DFT results

According to HSE, Sr3Al2O6 (C2/c) has a calculated direct gap Eg^dir of 5.07 eV, a calculated electronic band gap Eg with SOC included of 5.07 eV, a crystallographic density Dx of 4.28 g/cc and an energy above the convex hull of competing phases of 53 meV per atom. Experiment gives Sr3Al2O6 (Pa-3) a band gap of 6.3 eV. According to HSE, Ni2Ge3O8 (C2/m) has a calculated direct gap Eg^dir of 4.19 eV. According to HSE, Pb2(OH)2BrCl (Cm) has a calculated direct gap Eg^dir of 3.59 eV, a calculated electronic band gap Eg with SOC included of 3.22 eV and a calculated SOC-corrected minimum direct gap of 3.23 eV. According to HSE, TiBr2 (P63mc) has a calculated direct gap Eg^dir of 2.78 eV. According to r2SCAN+rVV10, Rb2HgPoS (P21/m, No. 11) has a calculated direct gap Eg^dir of 0.83 eV and a calculated electronic band gap Eg with SOC included of 0.72 eV. According to HSE, potassium hexabromoosmate (I4/mmm, No. 139) has a calculated direct gap Eg^dir of 1.50 eV. According to HSE, LiVF4 (P2/c, No. 13) has a calculated direct gap Eg^dir of 3.61 eV. According to HSE, NiMn2O6 (C2/m, No. 12) has a calculated direct gap Eg^dir of 2.92 eV.